Crystal, Symmetry, Method, Result
L12 Ni3Ge, -, PBEsol, cell volume V 43.80 Å³; number of formula units Z 1
InGaS3, Cmc21, HSE06+D3, conventional cell volume 430.0 Å³; number of formula units Z 4
CaFePN, P4/nmm, PBEsol, unit-cell volume 105.1 Å³; number of formula units Z 2
PBr3Cl14, R3, r²SCAN+D3, "cell volume (hexagonal axes, 54 atoms) 1582 Å³"
La4Cu2O, I4/mmm, WC, cell volume (Z = 2) 345.3 Å³
Ba3Zr2O7, I4/mmm, r²SCAN+rVV10, cell volume V (Z = 2) 382.8 Å³
Mg30CdZnO32, P4/mmm, r²SCAN, volume of the conventional unit cell (64 atoms) 604.8 Å³
HfCuSi2, P4/nmm, r²SCAN, unit cell volume (8 atoms) 120.6 Å³
Ba(O2)2, P-1, HSE06, cell volume V 172.7 Å³; number of atoms in the cell 10; volume per atom 17.27 Å³
BaSr3Br4I4, I4mm, PET-OMat-S (machine-learned potential), unit cell volume 887.8 Å³; number of atoms in the cell 24
V7Ir, I4/mmm, HSE06, volume of the unit cell 207.7 Å³; number of atoms in the cell 16
NaMgNiF6, P-31c, PBE+U, volume of the unit cell 210.4 Å³; number of atoms in the cell 18; volume per atom 11.69 Å³
BaSrNb2O6, Fm-3m, HSE06, unit-cell volume (40 atoms) 532.0 Å³; volume per atom 13.30 Å³
Zn2HgSeTe2, I-4m2, PBEsol+D3(BJ), unit cell volume 323.7 Å³; number of formula units Z 2; volume per atom 26.98 Å³
HfSn3S8, R-3m, MACE-MPA-0 (machine-learned potential), unit cell volume (hexagonal axes) 862.2 Å³; number of formula units Z 3
Mo6ZnSi, Pm-3, HSE06, unit cell volume (8 atoms) 116.3 Å³
Y7AlS5, Cmcm, r²SCAN, cell volume V 1189 Å³; number of formula units Z 4; volume per atom 22.87 Å³
Y3ZrB8, P6/mmm, PBEsol, unit cell volume 136.3 Å³; number of formula units Z 1
MgBeSe2, I-42d, r²SCAN+rVV10, unit cell volume 338.4 Å³; number of formula units Z 4
Ba3CaO4, Pm-3m, rigid-ion Morse (force field), unit cell volume (8 atoms) 153.9 Å³
Ba3MgNp2O9, C2, r²SCAN+U, unit-cell volume (30 atoms) 465.0 Å³; volume per atom 15.50 Å³
TaSbO5, I4mm, PET-OMat-S (machine-learned potential), cell volume V (14 atoms) 264.2 Å³; volume per atom 18.87 Å³
LiAlTe2, I-42d, HSE06+D3, cell volume V (16 atoms) 447.7 Å³
Mn7C3, Pnma, r²SCAN, conventional cell volume (Z = 4) 409.2 Å³; volume per atom 10.23 Å³